Within PBE+D4, zinc-blende gallium arsenide is found to have a cell volume (Z = 4) of 183.5 Å³.
Within PBEsol, Pt3Pd3Ag3AlIn2 (Cmm2) is found to have a volume of the conventional unit cell (Z = 2) of 381.4 Å³ and a volume per atom of 15.89 Å³.